DFT results

trigonal ScInN₂ [P3m1, trigonal]; PBEsol; static dielectric constant: 13.1
monoclinic C₁₀H₁₄N₂NiO₆ [P2₁, monoclinic]; r2SCAN+rVV10; volume: 9.6 A^3/atom
orthorhombic Mg₂ZnAs₂ [Ibca, orthorhombic], no spin; r2SCAN+rVV10; heat of formation: -0.57 eV/atom
orthorhombic HfIrGa₂ [Cmcm, orthorhombic]; r2SCAN; g(EF): 0.34 per eV per atom
orthorhombic BaZr₂S₄ [Cmcm, orthorhombic]; r2SCAN; CIELAB lightness L*: 59; color coordinate a*: 5; yellowness (b*): 6; C* (CIELAB color): 8
scheelite-type AgTcO4 [I41/a]; r2SCAN; vib. free energy (50 K): 63 meV/atom; vib. free energy (100 K): 60 meV/atom; vib. free energy (200 K): 44 meV/atom; vib. free energy (298 K): 20 meV/atom; vib. free energy (600 K): -89 meV/atom; vib. free energy (1000 K): -288 meV/atom
film of monoclinic Hf₂Te (001) on orthorhombic BaTiO₃ (010); r2SCAN+rVV10; minimum atom–atom distance between film and substrate: 1.95 Å; interfacial dipole: -0.0948 eV
hexagonal SnNb₃S₆ [P6₃/mcm, hexagonal]; r2SCAN; ωp: 2.24 eV; root-mean-square Fermi velocity: 3.77 ×10⁵ m/s; bulk resistivity × electron mean free path: 37.8 ×10⁻¹⁶ Ω m²; ωp,min: 0.49 eV; highest plasma frequency ωp in any direction: 2.72 eV; ρ × λ (best axis): 25.6 ×10⁻¹⁶ Ω m²
monoclinic K₂TlSnBr₆ [P2₁/c, monoclinic]; r2SCAN+rVV10; minimum Sn–Br interatomic distance: 2.77 Å; minimum Tl–Br interatomic distance: 3.16 Å; minimum K–Br interatomic distance: 3.26 Å
monoclinic SrCu₂Ga [C2/m, monoclinic]; PET-OMAD-S (machine-learned potential); wavenumber of the lowest-lying optical phonon at the Brillouin zone centre (negative if imaginary): 59.29 cm⁻¹
BaCu2SnSeS3 [P1], (1-10) surface, ending in Cu over SeS, from the bulk band edges; HSE06; surface ionization potential: 5.76 eV
cubic ZnSe (110)/tetragonal CdSnP₂ (110) interface; r2SCAN+rVV10 (remark: not checked against measurements); valence-band offset (ZnSe minus CdSnP₂): -0.40 eV; conduction-band offset (ZnSe minus CdSnP₂): 0.54 eV